At the DFT-PBEsol level, Li₂InBS₄ (I4̄) shows a cell volume of 295.4 Å³ and a number of atoms in the cell of 16. At the r2SCAN+rVV10 level, PbSnTe₂ (P4/nmm) shows a unit cell volume (8 atoms) of 264.1 Å³. At the r2SCAN+D3(BJ) level, C5H11NO5 (Cc) shows a cell volume (Z = 4) of 707.0 Å³. According to DFT (LDA), K₂GaScO₄ (P2/m) has a volume of the conventional unit cell of 98.86 Å³ and a number of formula units Z of 1. At the DFT (r2SCAN) level, BaNiC₂O₆ (R3̄m) (remark: not the ground state) shows a unit cell volume (hexagonal axes) of 360.5 Å³, a number of atoms in the cell of 30 and a volume per atom of 12.02 Å³. According to DFT (r2SCAN), Cs₂SnCl₂I₂ (I4/mmm) has a volume of the unit cell of 602.1 Å³, a number of atoms in the cell of 14 and a volume per atom of 43.00 Å³. At the DFT (r2SCAN) level, Y3Ga5 (Cmcm) shows a unit cell volume of 675.5 Å³ and a number of atoms in the cell of 32. According to optB88-vdW, GaB₃As₃Sb (P3m1) has a volume of the unit cell (Z = 1) of 140.9 Å³. According to DFT (r2SCAN), Ba₂CuInS₄ (P2₁/m) has a volume of the unit cell of 434.7 Å³ and a number of formula units Z of 2. According to r2SCAN+rVV10, PdSeS (P2₁2₁2₁) has a unit cell volume of 246.4 Å³ and a number of formula units Z of 4. At the AM05 level, Ta₃Nb₂Ag (P4/mmm) shows a unit cell volume of 105.0 Å³ and a number of formula units Z of 1. At the PET-MAD-S 1.6 (machine-learned potential) level, KLiI₂ (Cmcm) shows a cell volume V of 598.1 Å³ and a number of atoms in the cell of 16. According to DFT-PBEsol, zinc-blende InAs has a volume of the unit cell (Z = 4) of 226.0 Å³. According to DFT (r2SCAN), Y₁₄Al₁₉B₆ (P3̄m1) has a cell volume V (Z = 1) of 741.0 Å³. At the DFT-PBE level, BiSbSe3 (Immm) shows a volume of the conventional unit cell of 555.8 Å³ and a number of atoms in the cell of 20. According to vdW-DF3-opt1, SrZrO₃ (R3̄c) has a unit cell volume (hexagonal axes, Z = 6) of 414.4 Å³.